{"formula": "Eu3GdV4O16", "sg": "C222", "case": "151Eu Mössbauer spectrum", "xc": "r²SCAN", "mean isomer shift δ with respect to EuF3 [mm/s]": 1.6}